Calculated properties

1. CuLaSb2 [P4/nmm, No. 129], elements: metals: PBEsol lowest antisite pair formation energy 3.44 eV